Computed values

In the lab, WS2 (P63/mmc) shows a thermal conductivity of 53 W/(m K) (bilayer). With Boltzmann equation in r2SCAN+D4, we obtain for 2H-WS2 in P63/mmc (temperature: 300) a mean lattice thermal conductivity in r2SCAN with dispersion forces at 300 K of 134.9 W/(m K), a lattice thermal conductivity in its worst direction at 300 K by the Boltzmann equation in r2SCAN of 2.97 W/(m K), a ratio of the best direction's lattice thermal conductivity to the worst's at 300 K by the Boltzmann equation in r2SCAN of 67.52, a mean width of the phonons, as a share of their frequency, at 300 K by the Boltzmann equation in r2SCAN of 0.14 % and a share of the lattice thermal conductivity that is tunnelling between modes at 300 K by the Boltzmann equation in r2SCAN of 0.02 %.

With RS-DDH, we obtain for C6H14N4O4Se2 in P-1 a calculated smallest direct gap of 4.773 eV.

Calculations on Hf2VNi2Pd2As4 in Pm with DFT (r2SCAN) yield a plasma frequency of 1.37 eV, a rms Fermi velocity of 2.15 ×10⁵ m/s, a resistivity times mean free path of 58.6 ×10⁻¹⁶ Ω m², a lowest plasma frequency of 0.61 eV, a highest plasma frequency of 2.00 eV and a resistivity times mean free path along best axis of 28.4 ×10⁻¹⁶ Ω m².

With PBEsol+D3, we obtain for Sr4SiGeF16 in C2/m a calculated band gap of 5.53 eV.

With DFT (r2SCAN), we obtain for Zr4C3Cl2 in P-3m1 a density of 5.34 g/cm³, a cohesive energy of 6.73 eV/atom and a states at Fermi level of 0.171 per eV per atom.

Calculations on Sr2PtGa3 in P63/mmc with DFT (r2SCAN) yield a calculated band gap with spin-orbit coupling of 0.00 eV.

With r2SCAN+rVV10, we obtain for a cubic LaB6(111)/cubic ZnGa2O4(111) junction a shortest distance across of 1.59 Å and an interface dipole of 2.11 eV.

With DFT (r2SCAN), we obtain for HfTi2Pd in P4mm an interband ε2 (0.5 eV) of 74, an interband ε2 (0.75 eV) of 58, an interband ε2 (1 eV) of 41, an interband ε2 (1.25 eV) of 43, an interband ε2 (1.5 eV) of 39 and an interband ε2 (2 eV) of 18.

Calculations on CoPt5Bi in P4/mmm with DFT (r2SCAN) yield a plasma frequency of 3.67 eV, a rms Fermi velocity of 3.81 ×10⁵ m/s, a resistivity times mean free path of 15.7 ×10⁻¹⁶ Ω m², a lowest plasma frequency of 2.92 eV, a highest plasma frequency of 3.99 eV and a resistivity times mean free path along best axis of 13.2 ×10⁻¹⁶ Ω m².

Calculations on NaCa3Fe3AlSi8O24 in P1 with r2SCAN+U yield a bulk modulus of 122 GPa.

Calculations on F-43m GaSb(110) on Cmcm Ta3N5(001) with r2SCAN+rVV10 yield a work of separation of 0.679 J/m², a shortest distance across of 1.96 Å and an interface dipole of 0.376 eV.

With DFT (r2SCAN), we obtain for Pd9GaSn2 in P4/mmm a states at the Fermi level per eV per atom of its element (Pd 4d) of 0.66, a states at the Fermi level per eV per atom of its element (Ga 4s) of 0.20, a states at the Fermi level per eV per atom of its element (Ga 4p) of 0.17, a states at the Fermi level per eV per atom of its element (Sn 5s) of 0.15 and a states at the Fermi level per eV per atom of its element (Sn 5p) of 0.22.

With r2SCAN with HSE06 band edges, we obtain for a H substitutional on O in cubic Sc2O3 a unpaired electrons (charge +1) of 0.00, a unpaired electrons (charge 0) of 1 and a unpaired electrons (charge -1) of 0.00.

Calculations on the (001) surface of LuFe2P2 in I4/mmm (no spin) with DFT (r2SCAN) yield a surface energy of 1.55 J/m2.

With DFT (r2SCAN), we obtain for ScTa2Ir9 in P4/mmm an interband ε2 (3 eV) of 28 and an interband ε2 (5 eV) of 13.

With DFT (r2SCAN), we obtain for the (001) surface of Ba2NdRuO6 in C2/m (ending in half a plane of Nd over O) a surface energy of 1.38 J/m2.